{"formula": "wurtz-stannite Ag2CdSiS4", "case": "F dopant on a S site, 2a (0, 0.39, 0.87)", "xc": "r2SCAN with HSE06 band edges", "zero phonon line (hole capture at charge -1) [eV]": 1.31, "relaxation energy (hole capture at charge -1) [eV]": 0.32, "mean phonon energy (hole capture at charge -1) [meV]": 28, "lower bound on the Huang Rhys factor (hole capture at charge -1)": 11.1, "classical barrier to nonradiative capture (hole capture at charge -1) [eV]": 0.79, "emission peak if radiative (hole capture at charge -1) [eV]": 1.00}
{"formula": "zinc tetraphosphide", "sg": "#92", "case": "C dopant on a P site, site multiplicity 8, Wyckoff letter b, coordinates 0.07, 0.68, 0.8", "xc": "r2SCAN with HSE06 band edges", "remark": "further charges may be stable", "zero phonon line (electron capture at charge 0) [eV]": 1.00, "relaxation energy (electron capture at charge 0) [eV]": 0.36, "mean phonon energy (electron capture at charge 0) [meV]": 25, "classical barrier to nonradiative capture (electron capture at charge 0) [eV]": 0.28, "emission peak if radiative (electron capture at charge 0) [eV]": 0.64, "emission width at 300 K (electron capture at charge 0) [eV]": 0.33}
{"formula": "strontium germanate", "sg": "#2", "case": "C dopant on an O site, 2i site at (0.31, 0.63, 0.67)", "xc": "r2SCAN with HSE06 band edges", "remark": "further charges may be stable", "zero phonon line (hole capture at charge +1) [eV]": 2.87, "relaxation energy (hole capture at charge +1) [eV]": 1.25, "mean phonon energy (hole capture at charge +1) [meV]": 60, "classical barrier to nonradiative capture (hole capture at charge +1) [eV]": 0.52, "emission peak if radiative (hole capture at charge +1) [eV]": 1.62, "emission width at 300 K (hole capture at charge +1) [eV]": 0.71}
{"formula": "r-boron monosulfide", "sg": "#166", "case": "O dopant on a S site", "xc": "r2SCAN+rVV10 with HSE06 band edges", "zero phonon line (hole capture at charge -1) [eV]": 2.32, "relaxation energy (hole capture at charge -1) [eV]": 0.61, "mean phonon energy (hole capture at charge -1) [meV]": 47, "lower bound on the Huang Rhys factor (hole capture at charge -1)": 13.0, "classical barrier to nonradiative capture (hole capture at charge -1) [eV]": 1.19, "emission peak if radiative (hole capture at charge -1) [eV]": 1.71}
{"formula": "Ca6Sb2AsP", "sg": "#14", "case": "Fe dopant on a Ca site, reduced coordinates (0.37, 0.05, 0.25), position 4e", "xc": "r2SCAN+rVV10 with HSE06 band edges", "zero phonon line (electron capture at charge +1) [eV]": 0.97, "relaxation energy (electron capture at charge +1) [eV]": 0.29, "mean phonon energy (electron capture at charge +1) [meV]": 22, "lower bound on the Huang Rhys factor (electron capture at charge +1)": 13.1, "classical barrier to nonradiative capture (electron capture at charge +1) [eV]": 0.40, "emission peak if radiative (electron capture at charge +1) [eV]": 0.68}
{"formula": "Na3BP2", "sg": "P21/c", "case": "P vacancy, site 4e at 0.45 0.06 0.73", "xc": "r2SCAN with HSE06 band edges", "remark": "further charges may be stable", "zero phonon line (hole capture at charge 0) [eV]": 1.75, "relaxation energy (hole capture at charge 0) [eV]": 0.44, "mean phonon energy (hole capture at charge 0) [meV]": 55, "lower bound on the Huang Rhys factor (hole capture at charge 0)": 8.0, "classical barrier to nonradiative capture (hole capture at charge 0) [eV]": 0.96, "emission peak if radiative (hole capture at charge 0) [eV]": 1.31}
{"formula": "HgCd2S3", "sg": "#36", "case": "S on the Hg site", "xc": "r2SCAN+rVV10 with HSE06 band edges", "remark": "further charges may be stable", "zero phonon line (electron capture at charge +1) [eV]": 0.96, "relaxation energy (electron capture at charge +1) [eV]": 0.48, "mean phonon energy (electron capture at charge +1) [meV]": 21, "classical barrier to nonradiative capture (electron capture at charge +1) [eV]": 0.12, "emission peak if radiative (electron capture at charge +1) [eV]": 0.48, "emission width at 300 K (electron capture at charge +1) [eV]": 0.38}
{"formula": "NaCa2IO6", "sg": "#14", "case": "vacancy on the Ca sublattice", "xc": "r2SCAN with HSE06 band edges", "zero phonon line (electron capture at charge -1) [eV]": 2.70, "relaxation energy (electron capture at charge -1) [eV]": 1.55, "mean phonon energy (electron capture at charge -1) [meV]": 58, "lower bound on the Huang Rhys factor (electron capture at charge -1)": 26.9, "classical barrier to nonradiative capture (electron capture at charge -1) [eV]": 0.21, "emission peak if radiative (electron capture at charge -1) [eV]": 1.14}
{"formula": "Na2Ga2GeO6", "sg": "#12", "case": "Al dopant on a Ge site", "xc": "r2SCAN with HSE06 band edges", "remark": "further charges may be stable", "zero phonon line (electron capture at charge 0) [eV]": 3.50, "relaxation energy (electron capture at charge 0) [eV]": 1.36, "mean phonon energy (electron capture at charge 0) [meV]": 63, "lower bound on the Huang Rhys factor (electron capture at charge 0)": 21.6, "classical barrier to nonradiative capture (electron capture at charge 0) [eV]": 0.83, "emission peak if radiative (electron capture at charge 0) [eV]": 2.13}
{"formula": "Mg2Sn2As3P", "sg": "C2", "case": "Cr on Sn's site", "xc": "r2SCAN+rVV10 with HSE06 band edges", "zero phonon line (hole capture at charge -1) [eV]": 1.04, "relaxation energy (hole capture at charge -1) [eV]": 0.17, "mean phonon energy (hole capture at charge -1) [meV]": 23, "lower bound on the Huang Rhys factor (hole capture at charge -1)": 7.4, "classical barrier to nonradiative capture (hole capture at charge -1) [eV]": 1.12, "emission peak if radiative (hole capture at charge -1) [eV]": 0.87}
{"formula": "rubidium disulfide", "sg": "#189", "case": "As dopant on a S site, Wyckoff position 4h (1/3, 2/3, 0.18)", "xc": "r2SCAN+rVV10 with HSE06 band edges", "zero phonon line (hole capture at charge -1) [eV]": 2.05, "relaxation energy (hole capture at charge -1) [eV]": 0.49, "mean phonon energy (hole capture at charge -1) [meV]": 28, "lower bound on the Huang Rhys factor (hole capture at charge -1)": 17.6, "classical barrier to nonradiative capture (hole capture at charge -1) [eV]": 1.26, "emission peak if radiative (hole capture at charge -1) [eV]": 1.57}
{"formula": "Mg2ZnS3", "sg": "#9", "case": "Eu dopant on a Zn site", "xc": "r2SCAN with HSE06 band edges", "zero phonon line (electron capture at charge +1) [eV]": 2.82, "relaxation energy (electron capture at charge +1) [eV]": 0.24, "mean phonon energy (electron capture at charge +1) [meV]": 40, "lower bound on the Huang Rhys factor (electron capture at charge +1)": 6.1, "classical barrier to nonradiative capture (electron capture at charge +1) [eV]": 6.77, "emission peak if radiative (electron capture at charge +1) [eV]": 2.57}
{"formula": "NaSmSe2", "sg": "#166", "case": "Fe dopant on a Sm site", "xc": "r2SCAN+rVV10 with HSE06 band edges", "zero phonon line (hole capture at charge -1) [eV]": 1.37, "relaxation energy (hole capture at charge -1) [eV]": 0.36, "mean phonon energy (hole capture at charge -1) [meV]": 20, "lower bound on the Huang Rhys factor (hole capture at charge -1)": 18.5, "classical barrier to nonradiative capture (hole capture at charge -1) [eV]": 0.71, "emission peak if radiative (hole capture at charge -1) [eV]": 1.01}
{"formula": "wurtzite InP", "sg": "P63mc", "case": "In vacancy", "xc": "r2SCAN+rVV10 with HSE06 band edges", "zero phonon line (hole capture at charge -3) [eV]": 0.78}
{"formula": "gallium arsenide", "case": "W interstitial defect", "xc": "r2SCAN with HSE06 band edges", "zero phonon line (hole capture at charge 0) [eV]": 0.85, "relaxation energy (hole capture at charge 0) [eV]": 0.18, "mean phonon energy (hole capture at charge 0) [meV]": 20, "lower bound on the Huang Rhys factor (hole capture at charge 0)": 9.1, "classical barrier to nonradiative capture (hole capture at charge 0) [eV]": 0.61, "emission peak if radiative (hole capture at charge 0) [eV]": 0.67}
{"formula": "K2NiF4-type barium orthostannate", "case": "interstitial O", "xc": "r2SCAN with HSE06 band edges", "remark": "further charges may be stable", "zero phonon line (hole capture at charge -2) [eV]": 2.67, "relaxation energy (hole capture at charge -2) [eV]": 0.97, "mean phonon energy (hole capture at charge -2) [meV]": 30, "lower bound on the Huang Rhys factor (hole capture at charge -2)": 32.1, "classical barrier to nonradiative capture (hole capture at charge -2) [eV]": 0.75, "emission peak if radiative (hole capture at charge -2) [eV]": 1.70}